Task: estimate the r2SCAN+rVV10 result for Ba5Sb4 (Cmce).
Answer: calculated Kane energy of the transition across the least direct gap 0.01 eV and calculated height of the onset of absorption above the band gap 0.46 eV